Computed values

YIrCuSi2 [I-4m2] was studied in DFT (r2SCAN), where its interband ε2 (3 eV) equals 9.9 and its interband ε2 (5 eV) equals 8.0.
PbGeO3 [R-3] was studied in hybrid DFT (HSE06), where its theoretical least direct gap equals 4.09 eV.
Zn2Ca2Ba [Cmmm] was studied in hybrid DFT (HSE06) (remark: without LO-TO splitting), where its highest zone-center phonon frequency equals 169 cm⁻¹.
SrMg5Br12 [C2/m] was studied in r²SCAN+rVV10, where its energy above hull equals 33 meV/atom, its cohesive energy equals 3.40 eV/atom and its density equals 3.84 g/cm³.
Within hybrid DFT (HSE06), HgZn4S2Te3 [Cm] is found to have a theoretical smallest direct gap of 1.487 eV.
Within r²SCAN+rVV10, a thorium disulfide (100)/InGaSb2(100) [zincblende (110)] stack is found to have a work of separation of 0.41 J/m² and a shortest distance across of 2.38 Å.
GaAgSc [P63/mmc] was studied in DFT (r2SCAN), where its site moments (Sc) equals 0.10 μB.
Fe5Ge3 [Cmcm] was studied in DFT (r2SCAN), where its mean Bader charge (Fe) equals 0.24 e and its mean Bader charge (Ge) equals -0.40 e.
SnB2VO6 [R-3] (-2.4% [0001] uniaxial strain) was studied in LDA+U, where its largest spin moment on one atom equals 1.017 μB.
V2ScLuO8 [I-4m2] was studied in DFT-PBEsol (remark: without LO-TO splitting), where its highest zone-center phonon frequency equals 924 cm⁻¹.
Y2BC [C2/m] was studied in r²SCAN+rVV10, where its field gradient Vzz (B) equals -1.92 ×10²¹ V/m², its field gradient's asymmetry (B) equals 0.07, its quadrupole coupling size (B) equals 1.89 MHz, its highest NQR line (B) equals 0.945 MHz, its field gradient Vzz (C) equals -2.14 ×10²¹ V/m² and its field gradient's asymmetry (C) equals 0.01.
Within r²SCAN+U shifted to the HSE06 gap, Cs2UBr6 [Fm-3m] is found to have an onset of direct absorption at 10 per μm of 5.15 eV, a direct absorption at 589 nm of 0.00 per μm and an efficiency of an ideal solar cell 0.5 μm thick by direct absorption of 0.9 %.
Within r²SCAN50, MgPb2S2Se [I4/mmm] (at 4 GPa) is found to have a theoretical band gap of 3.40 eV.
Al2SnO7B2 [R32] was studied in DFT (r2SCAN), where its electrons per atom (filled shells, Al 3p) equals 0.7, its band centre from the valence band top (filled shells, Al 3p) equals -4.24 eV, its electrons per atom (filled shells, Sn 5s) equals 1.9, its band centre from the valence band top (filled shells, Sn 5s) equals -3.42 eV, its electrons per atom (filled shells, Sn 5p) equals 0.8 and its band centre from the valence band top (filled shells, Sn 5p) equals -3.90 eV.
Within r²SCAN+rVV10, BiY4PSe2 [P2/m] is found to have an interband ε2 (3 eV) of 7.6 and an interband ε2 (5 eV) of 7.9.
Within r²SCAN+rVV10, Al2GaTe3 [C2/m] is found to have an electrons per atom (filled shells, Te 5p) of 4.3 and a band centre from the valence band top (filled shells, Te 5p) of -2.64 eV.
Within r²SCAN+rVV10, NiNbSe5 [Cmcm] is found to have a plasma frequency of 3.06 eV, a rms Fermi velocity of 5.98 ×10⁵ m/s, a resistivity times mean free path of 33.3 ×10⁻¹⁶ Ω m², a lowest plasma frequency of 0.80 eV, a highest plasma frequency of 4.44 eV and a resistivity times mean free path along best axis of 17.0 ×10⁻¹⁶ Ω m².
Within DFT (r2SCAN), VTiAs2 [P-3m1] is found to have a largest spin moment within a sphere of 1.85 μB.
InHfIr2 [I4/mmm] was studied in DFT (r2SCAN), where its density equals 16.70 g/cm³, its energy above competing phases equals -12 meV/atom, its cohesive energy equals 6.51 eV/atom and its states at Fermi level equals 0.21 per eV per atom.
InO [I4/mmm] (+2% biaxial strain in the (001) plane) was studied in r²SCANh, where its theoretical smallest direct gap equals 1.324 eV.
Within DFT-PBEsol, rock-salt ScSe [Fm-3m] (+1% biaxial strain in the (001) plane) (remark: without LO-TO splitting) is found to have a highest zone-center phonon frequency of 251 cm⁻¹.
Mn(H2PO4)2·2H2O [P21/c] was studied in r²SCAN+SOC, where its magnetic anisotropy constant equals 0.015 MJ/m³ and its magnetic anisotropy energy equals 0.018 meV per magnetic atom.
Within DFT (r2SCAN), PbAgCe [P63mc] is found to have a states at the Fermi level of 0.040 per eV per atom.
Pt7Sc [Fm-3m] was studied in hybrid DFT (HSE06), where its lowest optical phonon at the zone centre (negative if imaginary) equals 84.38 cm⁻¹.